DFT results

Task: estimate the r²SCAN+rVV10 result for R-3m MgAl₂Se₄(0001) on top of Pmn2₁ Cu₂HgSiSe₄(010).
Answer: work of separation 0.24 J/m^2, shortest distance across the interface 3.58 Å and interface dipole barrier -0.04 eV

Task: estimate the r²SCAN+rVV10 result for Cu3Au(111) on LaB6(111) (calcium hexaboride structure).
Answer: work of separation 1.75 J/m^2, work of adhesion W_ad (at most 2γ_metal) 1.75 J/m^2, angle of contact 86 ° and interface spacing 1.83 Å

Task: estimate the r²SCAN+rVV10 result for Cmcm Gd₃NbO₇(100) on top of Cc Cu₂SiS₃(010).
Answer: work of separation 1.66 J/m^2 and shortest distance across the interface 1.61 Å

Task: estimate the r²SCAN+rVV10 result for I4₁/a strontium molybdate (101) on top of R-3m AgScO₂(0001).
Answer: work of separation 1.28 J/m^2, shortest distance across the interface 2.19 Å and interface dipole barrier 0.119 eV

Q: What does r²SCAN+rVV10 give for R-3m LiPb(10-11) on P63cm YInO3(10-10) (remark: this method failed a lab check: work of separation)?
A: The work of separation is 1.71 J/m^2.

Task: estimate the r²SCAN+rVV10 result for Pnma diniobium carbide (011) on top of Pnnm ruthenium diarsenide (010) (remark: this method failed a lab check: work of separation).
Answer: work of separation 2.83 J/m^2

Q: What does r²SCAN+rVV10 give for Pm-3m LaMg(110) on Fd-3m LaPt2(110)?
A: The work of separation is 2.74 J/m^2, the shortest distance across the interface is 2.65 Å and the junction contact potential is -0.01 eV.

Q: What does r²SCAN+rVV10 give for Fm-3m NdSe(100) on C2/m Ni3Sn4(001)?
A: The work of separation is 1.55 J/m^2, the shortest distance across the interface is 2.47 Å and the junction contact potential is -1.84 eV.

Q: What does r²SCAN+rVV10 give for nickel monoaluminide (110)/zinc blende-structured boron phosphide (110) (remark: this method failed its lab check)?
A: The work of separation is 2.09 J/m^2, the work of adhesion W_ad (at most 2γ_metal) is 2.09 J/m^2 and the angle of contact is 87 °.

Task: estimate the r²SCAN+rVV10 result for P6₃/mmc erbium(10-10) on top of Pnma chrome carbide (001).
Answer: work of separation 3.27 J/m^2, shortest distance across the interface 2.50 Å and junction contact potential -1.25 eV

Q: What does r²SCAN+rVV10 give for Fm-3m magnesium sulfide (100) on top of Fm-3m zirconia(111)?
A: The work of separation is 0.59 J/m^2, the shortest distance across the interface is 2.03 Å and the interface dipole barrier is -0.09 eV.

Task: estimate the r²SCAN+rVV10 result for Cmcm BaPd(010) on top of Im-3m cesium(110).
Answer: work of separation 0.23 J/m^2, shortest distance across the interface 4.45 Å and junction contact potential -0.03 eV

Task: estimate the r²SCAN+rVV10 result for P63/mmc TaS2(0001) on Fm-3m CeO2(111) (remark: this method failed a lab check: work of separation).
Answer: work of separation 0.374 J/m^2

Q: What does r²SCAN+rVV10 give for Pm-3m HoMg(110) on top of P3₁21 tellurium(10-10) (remark: this method failed a lab check: work of separation)?
A: The work of separation is 2.41 J/m^2.

Q: What does r²SCAN+rVV10 give for Pnma strontium hafnate (010) on top of C2/c V₂Se₉(110)?
A: The work of separation is 0.746 J/m^2, the shortest distance across the interface is 1.77 Å and the interface dipole barrier is -0.831 eV.

Q: What does r²SCAN+rVV10 give for P4mm PbTiO3(100) on P-4m2 AlGaAs2(001) [zincblende (100)]?
A: The work of separation is 1.26 J/m^2, the shortest distance across the interface is 1.87 Å and the interface dipole barrier is -0.628 eV.

Task: estimate the r²SCAN+rVV10 result for Pmc21 AlInN2(100) [wurtzite (11-20)] on P-4m2 AlGaAs2(112) [zincblende (110)].
Answer: work of separation 1.52 J/m^2, shortest distance across the interface 1.86 Å and interface dipole barrier -0.766 eV

Q: What does r²SCAN+rVV10 give for P6422 TaSi2(0001) on Cmce LaOS(111) (remark: this method failed a lab check: work of separation)?
A: The work of separation is 1.98 J/m^2.

Q: What does r²SCAN+rVV10 give for P4/nmm lanthanum fluorosulfide (001) on top of R-3m barium orthovanadate (0001)?
A: The work of separation is 0.28 J/m^2, the shortest distance across the interface is 3.32 Å and the interface dipole barrier is 0.75 eV.

Task: estimate the r²SCAN+rVV10 result for Ia-3 thulium oxide (110) on top of F-43m ErNiSb(110).
Answer: work of separation 1.29 J/m^2, shortest distance across the interface 2.10 Å and interface dipole barrier -1.66 eV

Task: estimate the r²SCAN+rVV10 result for C2/m Ni₃Sn₄(001) on top of C2/m titanium monoxide (20-1).
Answer: work of separation 2.51 J/m^2, shortest distance across the interface 1.99 Å and junction contact potential 1.58 eV

Q: What does r²SCAN+rVV10 give for P2₁/m Zn₃Mo₂O₉(001) on top of Cmcm Gd₃NbO₇(010)?
A: The work of separation is 1.67 J/m^2, the shortest distance across the interface is 1.92 Å and the interface dipole barrier is 0.98 eV.

Task: estimate the r²SCAN+rVV10 result for P6₃/mcm Y₅Si₃(10-10) on top of Pbam calcium orthostannate (010) (remark: this method failed a lab check: work of separation).
Answer: work of separation 3.80 J/m^2

Q: What does r²SCAN+rVV10 give for R3c BiAlO₃(11-20) on top of P-4m2 CdZnTe₂(100) [zincblende (110)], lattice match 2?
A: The work of separation is 0.573 J/m^2 and the shortest distance across the interface is 1.92 Å.

Q: What does r²SCAN+rVV10 give for P-6m2 niobium nitride (10-10) on top of Pm-3n tungsten(110)?
A: The work of separation is 3.94 J/m^2, the shortest distance across the interface is 1.95 Å and the junction contact potential is 0.686 eV.

Task: estimate the r²SCAN+rVV10 result for Pnnm Zr₂Se(010) on top of Fm-3m copper(110).
Answer: work of separation 2.85 J/m^2, shortest distance across the interface 2.60 Å and junction contact potential -0.749 eV

Task: estimate the r²SCAN+rVV10 result for W(110) on Sr-ended SrZrO3(101) (orthorhombic perovskite structure) (remark: this method failed a lab check: a work of adhesion's change between two substrates).
Answer: work of separation 1.21 J/m^2, work of adhesion W_ad (at most 2γ_metal) 1.21 J/m^2 and angle of contact 134 °

Q: What does r²SCAN+rVV10 give for I4₁/amd thorium tetrachloride (001) on top of P4₂/mbc palladium(II) selenide (001)?
A: The work of separation is 0.48 J/m^2, the shortest distance across the interface is 2.41 Å and the interface dipole barrier is 0.18 eV.

Task: estimate the r²SCAN+rVV10 result for ruthenium aluminide (110)/B-terminated aluminium diboride-structured titanium diboride (0001).
Answer: work of separation 4.93 J/m^2, work of adhesion W_ad (at most 2γ_metal) 4.93 J/m^2, angle of contact 34 ° and interface spacing 1.89 Å

Task: estimate the r²SCAN+rVV10 result for P-3m1 zirconium ditelluride (0001) on top of Pmc2₁ AlInN₂(100) [wurtzite (11-20)], lattice match 3 (remark: this method failed a lab check: work of separation).
Answer: work of separation 0.465 J/m^2

Q: What does r²SCAN+rVV10 give for I4/mmm molybdenum disilicide (001) on top of P2₁2₁2₁ germanium difluoride (011) (remark: this method failed a lab check: work of separation)?
A: The work of separation is 1.24 J/m^2.

Q: What does r²SCAN+rVV10 give for Pm-3n W(110) on R-3m Bi(01-12)?
A: The work of separation is 2.56 J/m^2, the shortest distance across the interface is 2.84 Å and the junction contact potential is 0.630 eV.